Calculated properties

crystal, space group, case, method, result
EuSnF7, P21, at 300 K, DFT-r2SCAN, a-axis phonon thermal conductivity κph 0.88 W/(m K); phonon thermal conductivity along b 1.1 W/(m K); lattice thermal conductivity along the c axis 0.83 W/(m K)
Ba2InPt4Sn3, #115, -, DFT-r2SCAN, occupation n_5p per Ba atom 6.0; occupied Ba 5p band center relative to the Fermi level -13.43 eV; occupation n_5d per Pt atom 9.2; occupied Pt 5d band center relative to the Fermi level -3.17 eV; occupation n_5s per In atom 1.3; occupied In 5s band center relative to the Fermi level -5.54 eV
calcite-type BGaO3, #167, at a temperature of 300 K, DFT-r2SCAN, third-order force as a percentage of the second-order force for classical thermal displacements 12; percentage contribution of four-phonon processes to the scattering of heat-carrying phonons 3; Wigner coherence term as a percentage of total κL 2
C10H14O4Pt, #2, under 2 GPa pressure, rVV10, effective mass of electrons 2.51 m_e